Simulation summary

Formula  Space group  Theory  Remark  Net moment per formula unit [μB]
SnBr2  No. 62  r2SCAN+rVV10  -  0.00
ScFe2Al10  No. 63  r²SCAN  -  0.00
ZrTiCo2Ir2Zn2  No. 115  r²SCAN  -  0.00
Ag3Si8H8I3  No. 150  r²SCAN  -  0.00
Li3Zn2B2O5(BO3)  No. 8  r²SCAN  -  0.00
AuSi29N40  No. 1  r²SCAN  the magnetic order is undecided  1.00
MnIr2B2  P-3m1  r²SCAN  -  0.00
ZnGeC  R-3m  r²SCAN  -  0.00
Tl4NdTe5  R-3m  r²SCAN  4f moments left out  0.00
ZrTaN2  No. 166  r²SCAN  -  0.00
Zr2B  No. 166  r²SCAN  -  0.00
La16OTe31  Cm  r²SCAN  -  0.00
KIn3S4  No. 97  r2SCAN+rVV10  -  0.00
BaNiO3  No. 185  LDA  -  0.00
MgAl2SiO6  No. 146  r²SCAN  -  0.00
Na6VH8  Fm-3m  r²SCAN  -  0.00